First-principles data

* La2Ni2Ga [P4/mbm]: r2SCAN (remark: elastically unstable) C11 41.1 GPa, C12 96.7 GPa, C13 58.3 GPa, C33 109 GPa, C44 35.5 GPa, C66 34.0 GPa
* Fe3Co7 [C2/m]: r2SCAN Fe 3d PDOS per atom integrated over occupied states 6.7, normalized first moment of the occupied Fe 3d projected density of states about EF -3.36 eV, Co 3d PDOS per atom integrated over occupied states 7.7, normalized first moment of the occupied Co 3d projected density of states about EF -3.15 eV
* KNb3O8 [Cmcm], Ni-on-Nb substitution: HSE06 (-/2-) charge transition level above the VBM 2.15 eV, (-/2-) charge transition level below the CBM 1.97 eV
* tetragonal La2Pd2O5(110)/cubic MgAl2O4(111) interface: r2SCAN+rVV10 with HSE06 band edges valence band offset (La2Pd2O5 relative to MgAl2O4) 1.33 eV, conduction band offset (La2Pd2O5 relative to MgAl2O4) -3.08 eV
* CaFe2AsP [I4mm]: r2SCAN P 3p PDOS per atom integrated over occupied states 4.2, normalized first moment of the occupied P 3p projected density of states about EF -4.11 eV
* tetragonal Zr5Te4(100) covered by tetragonal TaTe4(110): r2SCAN+rVV10 interface separation energy 0.72 J m-2, closest atomic contact across the interface 2.82 Å, Φ(TaTe4) − Φ(Zr5Te4) 0.44 eV
* La3MnAl3Ge2 [P-62m]: r2SCAN ΔHf -0.67 eV/atom
* CdNbO3F [P21/m]: r2SCAN shortest Nb–O distance 1.76 Å, shortest Nb–F distance 2.13 Å, shortest Cd–O distance 2.15 Å
* LaAlTeO6 [P-31c]: r2SCAN volume 13.0 Å³/atom
* Mo2FePt [P4/mmm]: r2SCAN mean combined spin moment of each Fe atom and the polarization it induces 1.83 μB
* Tl3Pu2TiS6 [C2/m]: r2SCAN energy above the ground-state hull 40 meV per atom, energy of cohesion 4.32 eV/atom, density ρ 7.30 g/cm3, DFT+SOC formation energy -1.347 eV/atom
* Sc2ZrNiCu2In3 [Amm2]: r2SCAN average QTAIM charge of Sc 1.53 e, average QTAIM charge of Zr 1.44 e, average QTAIM charge of Ni -0.91 e, average QTAIM charge of Cu -1.21 e, average QTAIM charge of In -0.39 e